Simulation summary

K2NiPdF6 (space group P4/mbm)
functional: r2SCAN+U
volume of the conventional unit cell (Z = 2): 279.6 Å³

α-GeSe (space group Pnma)
functional: vdW-DF-cx
volume of the conventional unit cell (8 atoms): 187.9 Å³

CaBi2SiO6 (space group Pna2_1)
functional: r2SCAN
volume of the conventional unit cell: 577.6 Å³
number of atoms in the cell: 40

Ba2InSbO6 (space group P4/mmm)
functional: PBEsol
volume of the conventional unit cell: 143.5 Å³
number of formula units Z: 1

Pt6STe5 (space group Cm)
functional: PET-OMat-S (machine-learned potential)
volume of the conventional unit cell: 552.8 Å³
number of formula units Z: 2
volume per atom: 23.03 Å³

RbFeTe2 (space group I-4m2)
functional: r2SCAN+rVV10
volume of the conventional unit cell: 263.4 Å³
number of atoms in the cell: 8

4H-tin disulfide (space group P6_3mc)
functional: r2SCAN+D3(BJ)
volume of the conventional unit cell (6 atoms): 137.9 Å³

low cristobalite (silica)
functional: WC
volume of the conventional unit cell (12 atoms): 179.9 Å³

HgCdSTe (space group R3m)
functional: RPBE
volume of the conventional unit cell (hexagonal axes): 392.4 Å³
number of formula units Z: 3

wurtzite indium phosphide
functional: PBEsol
volume of the conventional unit cell: 101.0 Å³
number of formula units Z: 2
volume per atom: 25.26 Å³

TaNbTe4 (space group P-6m2)
functional: r2SCAN+rVV10
volume of the conventional unit cell: 166.7 Å³
number of atoms in the cell: 6

Ba3Sc2Cu2O5Se2 (space group I4/mmm)
functional: PBEsol
volume of the conventional unit cell: 469.9 Å³
number of atoms in the cell: 28

MnRhNiAl (space group Pmmm)
functional: PBEsol
volume of the conventional unit cell (4 atoms): 50.47 Å³

NbNi5Pd3 (space group Imm2)
functional: MACE-MPA-0 (machine-learned potential)
volume of the conventional unit cell: 237.7 Å³
number of atoms in the cell: 18

ZrPtGe (space group F-43m)
functional: r2SCAN
volume of the conventional unit cell (12 atoms): 234.7 Å³

Sm2O2Se (space group P-3m1)
functional: PBEsol
volume of the conventional unit cell (5 atoms): 89.31 Å³